[LDA] rock-salt LaS (Fm-3m): volume of the unit cell (8 atoms) = 192.2 Å³
[r²SCAN] Ga7P2Bi3Sb2 (R3m): cell volume (hexagonal axes, 42 atoms) = 1158 Å³